Computed values

BaGaSn (P3m1, no. 156) by r²SCAN -> electrons per atom (filled shells, Sn 5s) 1.4, band centre from the Fermi level (filled shells, Sn 5s) -7.59 eV, electrons per atom (filled shells, Sn 5p) 3.2, band centre from the Fermi level (filled shells, Sn 5p) -2.45 eV
C₁₆H₁₀Br₂F₄N₂ (P-1, no. 2) by r2SCAN+rVV10 -> electrons per atom (filled shells, C 2p) 2.6, band centre from the valence band top (filled shells, C 2p) -5.67 eV, electrons per atom (filled shells, H 1s) 0.7, band centre from the valence band top (filled shells, H 1s) -6.63 eV, electrons per atom (filled shells, N 2p) 2.8, band centre from the valence band top (filled shells, N 2p) -6.77 eV
Pd₅InBi (P4/mmm, no. 123) by r²SCAN -> electrons per atom (filled shells, Bi 6s) 1.7, band centre from the Fermi level (filled shells, Bi 6s) -11.69 eV, electrons per atom (filled shells, Bi 6p) 3.2, band centre from the Fermi level (filled shells, Bi 6p) -3.67 eV
Rb₃AuBrCl (P2₁/m, no. 11) by r2SCAN+rVV10 -> electrons per atom (filled shells, Rb 4p) 6.0, band centre from the valence band top (filled shells, Rb 4p) -9.86 eV, electrons per atom (filled shells, Au 5d) 10, band centre from the valence band top (filled shells, Au 5d) -1.13 eV, electrons per atom (filled shells, Br 4p) 5.8, band centre from the valence band top (filled shells, Br 4p) -1.09 eV
La₂Pt₂In (P4/mbm, no. 127) by r²SCAN -> electrons per atom (filled shells, In 5s) 1.2, band centre from the Fermi level (filled shells, In 5s) -5.40 eV, electrons per atom (filled shells, In 5p) 2.0, band centre from the Fermi level (filled shells, In 5p) -2.10 eV
BaLa₂Rh₉ (R-3m, no. 166) by r²SCAN -> electrons per atom (filled shells, Ba 5p) 5.9, band centre from the Fermi level (filled shells, Ba 5p) -12.72 eV, electrons per atom (filled shells, La 5d) 2.2, band centre from the Fermi level (filled shells, La 5d) -2.38 eV, electrons per atom (filled shells, La 4f) 0.2, band centre from the Fermi level (filled shells, La 4f) -1.60 eV
CeNF (P4/nmm, no. 129) by r²SCAN -> electrons per atom (filled shells, F 2p) 5.5, band centre from the valence band top (filled shells, F 2p) -5.07 eV
CuPtWO₆ (Pc, no. 7) by r2SCAN+U -> electrons per atom (filled shells, Cu 3d) 9.2, band centre from the valence band top (filled shells, Cu 3d) -3.77 eV, electrons per atom (filled shells, Pt 5d) 7.5, band centre from the valence band top (filled shells, Pt 5d) -3.92 eV, electrons per atom (filled shells, W 5d) 3.0, band centre from the valence band top (filled shells, W 5d) -5.10 eV